{"compound": "Mg2GeSe4", "space_group": "Pnma", "method": "derived from AMSET without the carriers' screening of phonons (r2SCAN's bands fitted to HSE06's, with spin-orbit coupling), and from the phonons' Boltzmann equation (r2SCAN)", "peak figure of merit with holes at 900 K for the lattice scaled from 300 K": 0.29}